crystal & symmetry & functional & result \\
\hline
NaMo$_3$S$_3$ (sodium molybdenum sulfide) & P6$_3$/m & r²SCAN & 4d orbital population per Mo atom (occupied states) 5.1; band center ε_4d − E$_F$ of occupied Mo states -3.43 eV; 3p orbital population per S atom (occupied states) 4.6; band center ε_3p − E$_F$ of occupied S states -4.51 eV \\
Pd-Ag-Sn compound Pd$_4$AgSn & C2/m & r²SCAN & 4d orbital population per Pd atom (occupied states) 9.4; band center ε_4d − E$_F$ of occupied Pd states -2.55 eV; 4d orbital population per Ag atom (occupied states) 9.8; band center ε_4d − E$_F$ of occupied Ag states -4.70 eV; 5s orbital population per Sn atom (occupied states) 1.4; band center ε_5s − E$_F$ of occupied Sn states -8.14 eV \\
RaClF & P4/nmm & r2SCAN+rVV10 & 3p orbital population per Cl atom (occupied states) 5.8; barycentre of the filled part of the Cl 3p band referenced to the valence band edge E$_v$ -0.60 eV; 2p orbital population per F atom (occupied states) 5.8; barycentre of the filled part of the F 2p band referenced to the valence band edge E$_v$ -1.97 eV \\
Hf-Mo-Fe compound Hf$_2$MoFe$_3$ & R$\bar{3}$m & r²SCAN & 5d orbital population per Hf atom (occupied states) 3.1; band center ε_5d − E$_F$ of occupied Hf states -2.16 eV; 4d orbital population per Mo atom (occupied states) 5.5; band center ε_4d − E$_F$ of occupied Mo states -2.48 eV; 3d orbital population per Fe atom (occupied states) 6.7; band center ε_3d − E$_F$ of occupied Fe states -2.65 eV \\
ordered Zr$_{0.25}$Ti$_{0.75}$Sb$_{0.5}$As$_{0.5}$ & P3m1 & r²SCAN & 4d orbital population per Zr atom (occupied states) 3.2; band center ε_4d − E$_F$ of occupied Zr states -2.70 eV; 3d orbital population per Ti atom (occupied states) 3.0; band center ε_3d − E$_F$ of occupied Ti states -2.17 eV; 5s orbital population per Sb atom (occupied states) 1.6; band center ε_5s − E$_F$ of occupied Sb states -9.78 eV \\
C$_{14}$H$_{14}$O$_2$S & Pc & r2SCAN+rVV10 & 2p orbital population per C atom (occupied states) 3.0; barycentre of the filled part of the C 2p band referenced to the valence band edge E$_v$ -4.12 eV; 1s orbital population per H atom (occupied states) 0.7; barycentre of the filled part of the H 1s band referenced to the valence band edge E$_v$ -5.10 eV; 2p orbital population per O atom (occupied states) 4.8; barycentre of the filled part of the O 2p band referenced to the valence band edge E$_v$ -2.94 eV \\
SrCu$_2$Sb$_2$ (strontium copper antimonide) & P4/nmm & r²SCAN & 3d orbital population per Cu atom (occupied states) 9.8; band center ε_3d − E$_F$ of occupied Cu states -3.14 eV; 5s orbital population per Sb atom (occupied states) 1.7; band center ε_5s − E$_F$ of occupied Sb states -9.61 eV; 5p orbital population per Sb atom (occupied states) 4.1; band center ε_5p − E$_F$ of occupied Sb states -3.19 eV \\
LaRhIr & Imma & r²SCAN & 5d orbital population per La atom (occupied states) 2.2; band center ε_5d − E$_F$ of occupied La states -2.86 eV; 4f orbital population per La atom (occupied states) 0.3; band center ε_4f − E$_F$ of occupied La states -1.91 eV; 4d orbital population per Rh atom (occupied states) 8.2; band center ε_4d − E$_F$ of occupied Rh states -2.40 eV \\
C$_9$H$_7$BrO$_2$ & P1 & r2SCAN+rVV10 & 2p orbital population per C atom (occupied states) 2.7; barycentre of the filled part of the C 2p band referenced to the valence band edge E$_v$ -5.13 eV; 1s orbital population per H atom (occupied states) 0.7; barycentre of the filled part of the H 1s band referenced to the valence band edge E$_v$ -5.58 eV; 2p orbital population per O atom (occupied states) 4.6; barycentre of the filled part of the O 2p band referenced to the valence band edge E$_v$ -3.65 eV \\
Ba-Au-Zn-In compound Ba$_2$Au$_4$ZnIn$_3$ & P$\bar{4}$m2 & r²SCAN & 5p orbital population per Ba atom (occupied states) 6.0; band center ε_5p − E$_F$ of occupied Ba states -13.87 eV; 5d orbital population per Au atom (occupied states) 9.7; band center ε_5d − E$_F$ of occupied Au states -4.70 eV; 3d orbital population per Zn atom (occupied states) 10; band center ε_3d − E$_F$ of occupied Zn states -7.43 eV \\
AgNb(AsO$_4$)$_2$ & P$\bar{3}$m1 & r²SCAN & 4d orbital population per Ag atom (occupied states) 10; barycentre of the filled part of the Ag 4d band referenced to the valence band edge E$_v$ -0.73 eV; 4d orbital population per Nb atom (occupied states) 2.5; barycentre of the filled part of the Nb 4d band referenced to the valence band edge E$_v$ -4.86 eV; 4s orbital population per As atom (occupied states) 0.5; barycentre of the filled part of the As 4s band referenced to the valence band edge E$_v$ -9.06 eV \\
La$_6$Al$_2$C (lanthanum aluminum carbide) & Fm$\bar{3}$m & r²SCAN & 2p orbital population per C atom (occupied states) 2.9; band center ε_2p − E$_F$ of occupied C states -2.49 eV \\
NbCoNi2 & Amm2 & r²SCAN & 4d orbital population per Nb atom (occupied states) 4.4; band center ε_4d − E$_F$ of occupied Nb states -3.40 eV; 3d orbital population per Co atom (occupied states) 7.9; band center ε_3d − E$_F$ of occupied Co states -2.19 eV; 3d orbital population per Ni atom (occupied states) 8.8; band center ε_3d − E$_F$ of occupied Ni states -2.51 eV \\
Pt$_2$AuGe$_4$ (platinum gold germanide) & R$\bar{3}$m & r²SCAN & 4p orbital population per Ge atom (occupied states) 2.6; band center ε_4p − E$_F$ of occupied Ge states -4.09 eV \\
Ba$_4$SbAs$_2$ & I$\bar{4}$2d & r2SCAN+rVV10 & 5p orbital population per Ba atom (occupied states) 6.0; band center ε_5p − E$_F$ of occupied Ba states -12.98 eV; 5s orbital population per Sb atom (occupied states) 1.8; band center ε_5s − E$_F$ of occupied Sb states -7.67 eV; 5p orbital population per Sb atom (occupied states) 4.8; band center ε_5p − E$_F$ of occupied Sb states -0.81 eV \\
Rb2LiYCl6 & P21/c & r2SCAN+rVV10 & 4p orbital population per Rb atom (occupied states) 6.0; barycentre of the filled part of the Rb 4p band referenced to the valence band edge E$_v$ -8.40 eV; 4d orbital population per Y atom (occupied states) 1.7; 3p orbital population per Cl atom (occupied states) 5.6; barycentre of the filled part of the Cl 3p band referenced to the valence band edge E$_v$ -1.11 eV \\
Ba-Sr-Ir-Pt compound Ba$_2$Sr$_6$IrPt & Fm$\bar{3}$m & r²SCAN & 5p orbital population per Ba atom (occupied states) 6.0; band center ε_5p − E$_F$ of occupied Ba states -14.90 eV; 5d orbital population per Ir atom (occupied states) 8.9; band center ε_5d − E$_F$ of occupied Ir states -1.50 eV; 5d orbital population per Pt atom (occupied states) 9.6; band center ε_5d − E$_F$ of occupied Pt states -2.63 eV \\
Ba-Sc-Bi compound Ba$_3$ScBi$_3$ & P2$_1$/c & r2SCAN+rVV10 & 5p orbital population per Ba atom (occupied states) 6.0; barycentre of the filled part of the Ba 5p band referenced to the valence band edge E$_v$ -13.47 eV; 3d orbital population per Sc atom (occupied states) 1.7; barycentre of the filled part of the Sc 3d band referenced to the valence band edge E$_v$ -0.98 eV; 6s orbital population per Bi atom (occupied states) 1.8; barycentre of the filled part of the Bi 6s band referenced to the valence band edge E$_v$ -9.54 eV \\
SrGa2Al2 & I4/mmm & r²SCAN & 4s orbital population per Ga atom (occupied states) 1.1; band center ε_4s − E$_F$ of occupied Ga states -6.34 eV; 4p orbital population per Ga atom (occupied states) 2.3; band center ε_4p − E$_F$ of occupied Ga states -3.18 eV; 3p orbital population per Al atom (occupied states) 2.3; band center ε_3p − E$_F$ of occupied Al states -3.14 eV \\
Ni-Cu compound NiCu & Cm & r²SCAN & 3d orbital population per Ni atom (occupied states) 8.9; band center ε_3d − E$_F$ of occupied Ni states -1.80 eV; 3d orbital population per Cu atom (occupied states) 9.8; band center ε_3d − E$_F$ of occupied Cu states -2.96 eV \\
Sc-Pd-Cu compound Sc$_2$Pd$_3$Cu$_2$ & C2/m & r²SCAN & 3d orbital population per Sc atom (occupied states) 1.8; band center ε_3d − E$_F$ of occupied Sc states -2.42 eV; 4d orbital population per Pd atom (occupied states) 9.4; band center ε_4d − E$_F$ of occupied Pd states -3.16 eV; 3d orbital population per Cu atom (occupied states) 9.7; band center ε_3d − E$_F$ of occupied Cu states -2.85 eV \\
PbUHfS$_6$ (lead uranium hafnium sulfide) & P$\bar{3}$1c & r2SCAN+rVV10 & 5d orbital population per Hf atom (occupied states) 2.6; 3p orbital population per S atom (occupied states) 4.4; barycentre of the filled part of the S 3p band referenced to the valence band edge E$_v$ -2.60 eV \\
Sr$_2$Mg$_6$Ge$_3$ (strontium magnesium germanide) & P$\bar{6}$2m & r²SCAN & 4s orbital population per Ge atom (occupied states) 1.8; band center ε_4s − E$_F$ of occupied Ge states -8.34 eV; 4p orbital population per Ge atom (occupied states) 4.4; band center ε_4p − E$_F$ of occupied Ge states -2.06 eV \\
Y-Ni-Pd compound Y$_8$NiPd$_2$ & C2/m & r²SCAN & 4d orbital population per Y atom (occupied states) 2.1; band center ε_4d − E$_F$ of occupied Y states -1.35 eV; 3d orbital population per Ni atom (occupied states) 8.8; band center ε_3d − E$_F$ of occupied Ni states -2.00 eV; 4d orbital population per Pd atom (occupied states) 9.2; band center ε_4d − E$_F$ of occupied Pd states -3.39 eV \\